Computed values

Compound & Space group & Functional & Result \\
\hline
δ-Pd2Al3 & P-3m1 & SG4 & unit-cell volume (Z = 1) 78.78 Å³ \\
Ba$_2$TaO$_4$ (barium tantalum oxide) & #139 & DFT (r2SCAN) & conventional cell volume (Z = 2) 224.1 Å³; volume per atom 16.01 Å³ \\
Pb$_3$ZrO$_5$ (lead zirconium oxide) & #140 & DFT-PBEsol & unit cell volume 576.4 Å³; number of atoms in the cell 36 \\
L12 YbTl$_3$ & - & DFT (r2SCAN) & volume of the conventional unit cell (Z = 1) 108.2 Å³ \\
diaspore (aluminum oxide hydroxide) & - & DFT (r2SCAN) & cell volume V 117.8 Å³; number of formula units Z 4; volume per atom 7.360 Å³ \\
LuIrSi$_3$ (lutetium iridium silicide) & #107 & hybrid DFT (HSE06) & unit cell volume 166.1 Å³; number of atoms in the cell 10; volume per atom 16.61 Å³ \\
caesium silver indium chloride double perovskite & - & HSEsol & unit cell volume 1124 Å³; number of atoms in the cell 40 \\
cubic KCdF3 & Pm-3m & DFT-PBEsol & cell volume V (5 atoms) 84.04 Å³ \\